Calculations on orthorhombic SrYAgSe3 in Cmcm with r2SCAN+D3(BJ) yield a unit cell volume of 604.6 Å³ and a number of atoms in the cell of 24.